Calculated properties

Calculations on P41212 SiO2(101), distorted by relaxation, on P63/mmc Ti(0001) with r2SCAN+rVV10 (remark: this method missed its lab check) yield a static dielectric constant ε_⊥ of the film perpendicular to its plane of 4.08.